| Crystal | Symmetry | Case | Method | Remark | Result | measured |
|---|---|---|---|---|---|---|
| CaV2O4 | P21/c, monoclinic | - | DFT-HSE06 | - | theoretical Eg 2.71 eV | CaV2O4 (calcium ferrite type, Pnma): optical gap 0.07 eV (polycrystal, onset of interband conductivity, optical conductivity) |
| neodymium hydroxychloride | P21/m, monoclinic | - | DFT-HSE06 | 4f levels left out | theoretical minimum direct band gap 6.45 eV | - |
| HfGeSe | P4/nmm, tetragonal | - | PBEsol + SOC | - | ωp 2.5 eV; vF,rms 0.57 ×10⁶ m/s; logarithmic average phonon frequency ω_log 18 meV; ħω̄_2 20 meV; λ⟨ω²⟩ 57 meV²; phonon energy at which the cumulative electron-phonon coupling λ(ω) reaches half its total 20 meV | - |
| orthorhombic ScSi(111)/tetragonal NbPd3(101) interface | - | - | r2SCAN+rVV10 | - | work per unit area to separate the interface into two free surfaces 3.43 J/m²; shortest distance across the interface 2.26 Å; work function of ScSi minus that of NbPd3 -0.468 eV | - |
| MnPd5 | Cmmm | - | r2SCAN+rVV10 | - | total magnetic moment per atom 0.93 μB/atom | - |
| Ta2Sb2S7 | Imm2, orthorhombic | v_Ta, site 2a at 0 0 0 | r2SCAN+rVV10 with HSE06 band edges | further charges may be stable | E(+1/-1) - E_VBM 0.33 eV; E_CBM - E(+1/-1) 0.32 eV; E(-1/-3) - E_VBM 0.50 eV; E_CBM - E(-1/-3) 0.15 eV | - |
| copper tungsten selenide | P-42m, tetragonal | CB electrons | HSE06 + SOC | - | peak relaxation-time-normalized power factor at 300 K 8.0 ×10¹⁰ W/(m K² s); peak relaxation-time-normalized power factor at 600 K 22 ×10¹⁰ W/(m K² s); peak relaxation-time-normalized power factor at 900 K 33 ×10¹⁰ W/(m K² s) | - |
| 15R-zinc sulfide | - | Cu_Zn, site 3a at 0 0 0, in the growth that favours it most | r2SCAN with HSE06 band edges | further charges may be stable | formation energy at the VBM for charge state 0 0.55 eV; formation energy at the VBM for charge state -1 1.75 eV | - |
| Mg3Ni4In | P4/mmm, tetragonal | - | DFT-r2SCAN | - | ε′(633 nm) -6.0; absorptive part ε2 of the complex permittivity for 633 nm light 11 | - |
| MnTa2Se4 | C2/m | - | DFT-r2SCAN | - | mean vibrational frequency 155 1/cm; Debye temperature ΘD based on the mean phonon frequency ⟨ω⟩ 297 K; maximum phonon gap 0 1/cm; ZPE 28.8 meV per atom; specific heat at constant volume at 298 K 0.226 J g⁻¹ K⁻¹ | - |
| Lu4Hf3O12 | P-1, triclinic | hole carriers | r2SCAN + SOC | The holes are so heavy that they may hop rather than move in bands, which the calculation assumes | Seebeck coefficient at 900 K and a carrier concentration of 1e+18 cm⁻³ 886 μV K⁻¹; Seebeck coefficient at 900 K and a carrier concentration of 1e+19 cm⁻³ 687 μV K⁻¹; Seebeck coefficient at 900 K and a carrier concentration of 1e+20 cm⁻³ 489 μV K⁻¹; Seebeck coefficient at 900 K and a carrier concentration of 1e+21 cm⁻³ 292 μV K⁻¹ | - |
| HfBi | P4/nmm, tetragonal | - | DFT-r2SCAN | - | total magnetic moment per atom 0.00 μB/atom | - |